Computed values

half-Heusler MgPtSb [F-43m]; DFT (PBEsol); volume of the unit cell: 246.8 Å³; number of atoms in the cell: 12
Cr₂FeSe₄ [#12]; DFT (PBEsol); volume of the unit cell (Z = 2): 235.8 Å³
YLaGeSe [#160]; DFT (PBEsol); volume of the unit cell (hexagonal axes): 315.2 Å³; number of formula units Z: 3
CrAgP₂Se₆ [#5]; rev-vdW-DF2; volume of the unit cell: 463.9 Å³; number of formula units Z: 2